{"formula": "HfO2", "sg": "#61", "xc": "DFT-r2SCAN", "volume of the unit cell (24 atoms) [Å³]": 277.1}
{"formula": "Cd4TeSeS2", "sg": "#82", "xc": "r²SCAN+rVV10", "volume of the unit cell [Å³]": 448.3, "number of formula units Z": 2}
{"formula": "RhPdNi2Ga2", "sg": "#99", "xc": "DFT-r2SCAN", "volume of the unit cell [Å³]": 79.22, "number of atoms in the cell": 6, "volume per atom [Å³]": 13.20}
{"formula": "Y6NiZn5", "sg": "#65", "xc": "DFT-r2SCAN", "volume of the unit cell [Å³]": 528.0, "number of atoms in the cell": 24, "volume per atom [Å³]": 22.00}
{"formula": "Hg4STe3", "sg": "#8", "xc": "Stillinger-Weber (force field)", "volume of the unit cell [Å³]": 501.0, "number of formula units Z": 2}
{"formula": "NiInNbS3", "sg": "#63", "xc": "DFT-r2SCAN", "volume of the unit cell [Å³]": 447.1, "number of atoms in the cell": 24}
{"formula": "IrHgIn2", "sg": "#136", "xc": "r²SCAN+rVV10", "volume of the unit cell [Å³]": 354.4, "number of atoms in the cell": 16, "volume per atom [Å³]": 22.15}
{"formula": "Al2RuO6", "sg": "#150", "xc": "DFT-r2SCAN", "volume of the unit cell [Å³]": 251.6, "number of atoms in the cell": 27, "volume per atom [Å³]": 9.320}
{"formula": "Cs2MnAuCl6", "sg": "#139", "xc": "DFT-PBE", "volume of the unit cell [Å³]": 636.2, "number of atoms in the cell": 20}
{"formula": "NbPdGe", "sg": "#194", "xc": "rSCAN", "volume of the unit cell [Å³]": 94.71, "number of atoms in the cell": 6, "volume per atom [Å³]": 15.79}
{"formula": "Ir4AgCu", "sg": "#38", "xc": "GAM", "volume of the unit cell (Z = 2) [Å³]": 175.9}
{"formula": "Au4Li2Pd", "sg": "#71", "xc": "PET-MAD-S 1.6 (machine-learned potential)", "volume of the unit cell [Å³]": 224.5, "number of atoms in the cell": 14, "volume per atom [Å³]": 16.04}
{"formula": "Pu2Ni2Sn", "sg": "#127", "xc": "DFT-r2SCAN", "remark": "not the ground state", "volume of the unit cell (Z = 2) [Å³]": 200.6}
{"formula": "ZnSiPBi", "sg": "#24", "xc": "DFT-r2SCAN", "volume of the unit cell (Z = 4) [Å³]": 385.3, "volume per atom [Å³]": 24.08}
{"formula": "AgRb2GaF6", "sg": "P-3m1", "xc": "PET-MAD-S 1.6 (machine-learned potential)", "volume of the unit cell (Z = 1) [Å³]": 184.8}
{"formula": "Hf4N3", "sg": "I4/mmm", "xc": "MACE-MPA-0 (machine-learned potential)", "volume of the unit cell (Z = 2) [Å³]": 185.6}